Simulation summary

At the DFT-r2SCAN level, Rh2FeAl (P4/mmm) shows an average imaginary part of the interband relative permittivity (800–2500 nm) of 21.
At the r2SCAN+U level, the (01-12) surface of CrMoF6 (R-3) (ending in F over 2 F, from the bulk band edges) shows a VBM depth below vacuum of 7.98 eV.